DFT results

According to the Boltzmann equation for a metal (on r²SCAN's electron-phonon coupling, with PBEsol's spin-orbit correction), Ta2Co (I4/mcm) has an electronic mean free path ℓ at T = 300 K of 2.4 nm, a phonon contribution to the electrical resistivity at 300 K of 63.47 μΩ-cm, a r2SCAN resistivity of a square wire of width 8 nm at 300 K, including any spin-orbit correction of 72.7 μΩ-cm, a Drude relaxation time at 300 K (r2SCAN, with any spin-orbit correction) of 7.0 fs, a maximum-to-minimum directional resistivity ratio from r2SCAN with any spin-orbit coupling correction of 1.09 and a r2SCAN electron-phonon resistivity at 300 K in the lowest-resistivity direction, including any SOC correction of 61.71 μΩ-cm.